Calculated properties

Task: estimate the HSE06 result for LaFeMnSi2 [I-4m2].
Answer: density of states N(E) averaged over approximately EF ± 0.2 eV 0.314 states/eV per atom, spin polarization near the Fermi level -41.04 % and maximum site-projected spin moment 4.071 μB

Task: estimate the HSE06 result for monoclinic CsCoF3 [C2/m, No. 12].
Answer: largest magnitude of the magnetisation integrated over one Co-centred atomic sphere 2.65 μB